Calculated properties

[r2SCAN+D4] C2HNBr3 in #2: unit cell volume = 289.7 Å³, number of formula units Z = 2
[r2SCAN+rVV10] SnGeTe3 in #162: unit cell volume = 318.4 Å³, number of formula units Z = 2
[r2SCANh] MgKBO3 in #198: unit cell volume = 314.4 Å³, number of formula units Z = 4
[PET-OMAD-S+D3(BJ) (machine-learned potential)] CH7N7O4 in #7: unit cell volume (38 atoms) = 337.1 Å³, volume per atom = 8.870 Å³
[DFT (PBEsol)] TiHf2SiGe in #26: unit cell volume = 171.6 Å³, number of formula units Z = 2
[DFT-LDA] Ta5W4 in P-3m1: unit cell volume = 146.2 Å³, number of atoms in the cell = 9
[r2SCAN meta-GGA] MoB4 in P63/mmc: unit cell volume = 82.30 Å³, number of atoms in the cell = 10, volume per atom = 8.230 Å³
[rev-vdW-DF2] Ga3InSe3S in #156: unit cell volume = 201.9 Å³, number of formula units Z = 1
[HSE06 hybrid DFT] Cu2Sb-type manganese aluminum germanide in #129 (remark: doubtful): unit cell volume (Z = 2) = 99.19 Å³
[RPBE] Sn2ZnMgO6 in #146: unit cell volume (hexagonal axes, 30 atoms) = 364.5 Å³, volume per atom = 12.15 Å³
[PET-MAD-S 1.6 (machine-learned potential)] WIr2Si2 in P-3m1 (remark: doubtful: it relaxed to a cell whose proportions differ from the given one's by over 8%): unit cell volume = 75.08 Å³, number of formula units Z = 1
[r2SCAN meta-GGA] Li3Al3P3O14H2F in #1: unit cell volume = 478.9 Å³, number of formula units Z = 2, volume per atom = 9.210 Å³
[PET-OMAD-S+D3(BJ) (machine-learned potential)] Mg2Zn3SeTe4 in R3m: unit cell volume (hexagonal axes) = 831.4 Å³, number of atoms in the cell = 30
[r2SCAN meta-GGA] Ru3Nb in #139: unit cell volume = 116.5 Å³, number of formula units Z = 2
[r2SCAN meta-GGA] AgRbCsF4 in #63: unit cell volume (28 atoms) = 559.4 Å³
[DFT (PBE)] SnBi2MgO6 in #8: unit cell volume = 289.2 Å³, number of atoms in the cell = 20, volume per atom = 14.46 Å³
[r2SCAN+D3(BJ)] ZrHfSe3Te in #156: unit cell volume = 160.2 Å³, number of formula units Z = 1
[MACE-MPA-0 (machine-learned potential)] SrZrO3 (strontium zirconate) in #99: unit cell volume = 74.53 Å³, number of atoms in the cell = 5, volume per atom = 14.91 Å³
[r2SCAN meta-GGA] Ca2RuO4 (dicalcium ruthenate) in #14: unit cell volume (Z = 2) = 175.7 Å³, volume per atom = 12.55 Å³
[rigid-ion Morse (force field)] Sc2O3 (scandium oxide) in #164: unit cell volume = 58.74 Å³, number of atoms in the cell = 5, volume per atom = 11.75 Å³
[MACE-MPA-0 (machine-learned potential)] InLu2Mg in #225: unit cell volume = 405.3 Å³, number of atoms in the cell = 16
[r2SCAN meta-GGA] ZnPbSSe in #156: unit cell volume = 221.4 Å³, number of atoms in the cell = 8, volume per atom = 27.68 Å³
[PET-OMat-S (machine-learned potential)] PtSeO4 in Cmcm: unit cell volume = 305.0 Å³, number of formula units Z = 4
[r2SCAN+D3(BJ)] Sr2RuH6 in Fm-3m: unit cell volume (36 atoms) = 428.9 Å³